{"compound": "Ti5InBi2", "space_group": "I4/mcm, tetragonal", "method": "r2SCAN", "cell volume V (Z = 4) [Å³]": 623.0}
{"compound": "TaMo2ReS8", "space_group": "P2/m", "method": "r2SCAN+D3(BJ)", "unit cell volume [Å³]": 217.1, "number of formula units Z": 1}
{"compound": "NiTi", "space_group": "P21/m", "method": "r2SCAN", "volume of the conventional unit cell [Å³]": 54.08, "number of formula units Z": 2}
{"compound": "BaCa2GaO4F", "space_group": "I4/mcm, tetragonal", "method": "r2SCAN", "unit-cell volume [Å³]": 493.8, "number of atoms in the cell": 36}
{"compound": "Pd5S2", "space_group": "C2/c, monoclinic", "method": "PBEsol", "unit cell volume (28 atoms) [Å³]": 410.8}
{"compound": "Pt2NiAl", "space_group": "Fm-3m, cubic", "method": "r2SCAN", "cell volume (16 atoms) [Å³]": 217.3}
{"compound": "Ta6O", "space_group": "C2/m, monoclinic", "method": "r2SCAN", "volume of the conventional unit cell (14 atoms) [Å³]": 227.4}
{"compound": "CuHfNS", "space_group": "R-3m, rhombohedral", "method": "HSE06", "volume of the unit cell (hexagonal axes) [Å³]": 338.5, "number of atoms in the cell": 24}
{"compound": "Ti5MoSb2", "space_group": "P-4m2, tetragonal", "method": "PBEsol", "conventional cell volume [Å³]": 134.2, "number of atoms in the cell": 8}
{"compound": "Y3Ni2Zn3", "space_group": "P-62m, hexagonal", "method": "r2SCAN", "unit cell volume (Z = 1) [Å³]": 155.7}
{"compound": "RbIrTe2", "space_group": "R-3m, rhombohedral", "method": "PET-OMAD-S (machine-learned potential)", "unit cell volume (hexagonal axes) [Å³]": 344.7, "number of formula units Z": 3}
{"compound": "Na2TiFCl4", "space_group": "P4/mmm, tetragonal", "method": "SevenNet-l3i5 (machine-learned potential)", "unit cell volume (8 atoms) [Å³]": 187.8, "volume per atom [Å³]": 23.48}
{"compound": "SrInN", "space_group": "P4/nmm, tetragonal", "method": "HSE06", "unit cell volume [Å³]": 124.8, "number of atoms in the cell": 6}
{"compound": "Ti9S10", "space_group": "P-6m2, hexagonal", "method": "PBE", "unit cell volume (Z = 1) [Å³]": 302.1}
{"compound": "Y2Pt2Sn", "space_group": "P4/mbm", "method": "r2SCAN", "volume of the conventional unit cell [Å³]": 219.5, "number of formula units Z": 2}
{"compound": "NbCu", "space_group": "R-3m, rhombohedral", "method": "PBE", "volume of the conventional unit cell (hexagonal axes, 6 atoms) [Å³]": 93.65}
{"compound": "Cd5HgS5Se", "space_group": "P3m1, trigonal", "method": "PBEsol", "cell volume V [Å³]": 304.4, "number of atoms in the cell": 12}
{"compound": "BiSbSe2Te", "space_group": "R-3m, rhombohedral", "method": "SevenNet-l3i5+D3(BJ) (machine-learned potential)", "volume of the conventional unit cell (hexagonal axes, Z = 6) [Å³]": 868.3, "volume per atom [Å³]": 28.94}
{"compound": "TaZr2Mo5", "space_group": "I4/mmm", "method": "PET-OMAD-S (machine-learned potential)", "unit-cell volume (16 atoms) [Å³]": 269.1, "volume per atom [Å³]": 16.82}
{"compound": "Mg3SeTe2", "space_group": "I-4m2, tetragonal", "method": "PBEsol", "conventional cell volume (Z = 2) [Å³]": 369.4}
{"compound": "TlZnCl3", "space_group": "C2/m, monoclinic", "method": "r2SCAN", "unit-cell volume (20 atoms) [Å³]": 560.2}
{"compound": "2H delafossite copper gallium oxide", "method": "SevenNet-l3i5 (machine-learned potential)", "unit cell volume (8 atoms) [Å³]": 90.80}
{"compound": "TiRuO3", "space_group": "Cc, monoclinic", "method": "r2SCAN", "unit-cell volume [Å³]": 205.7, "number of atoms in the cell": 20}
{"compound": "strontium molybdate(IV)", "space_group": "C2/m, monoclinic", "method": "r2SCAN+U", "volume of the unit cell (Z = 4) [Å³]": 256.6}